First-principles data

Y3Si6N11 (P4bm, #100) was studied in r2SCAN, where its pressure coefficient of the highest-frequency mode equals 8.3 cm-1/GPa, its Gruneisen parameter of the highest phonon mode equals 1.07, its minimum Grüneisen coefficient of vibrational modes with wavenumbers of at least 50 cm-1 equals -0.8 and its B0 equals 153 GPa.